Calculated properties

With r2SCAN+rVV10, we obtain for C₂₀H₁₈N₈NiS₄ [P1̄] an electron density of states mass of 9.0 m_e, an effective density of conduction states at 300 K of 6.8e+20 per cm³, a distance to the next conduction band of 0.10 eV, a hole mass of 10 m_e, a hole density of states mass of 11 m_e and an effective density of valence states at 300 K of 9.8e+20 per cm³.
With r2SCAN+U, we obtain for Cs₂U(PO₄)₂ [P3̄m1] an electron density of states mass of 11 m_e, an effective density of conduction states at 300 K of 8.7e+20 per cm³, a distance to the next conduction band of its spin of 0.01 eV, a distance to the conduction bottom of the other spin of 0.76 eV, a hole mass of 9.7 m_e and a hole density of states mass of 5.1 m_e.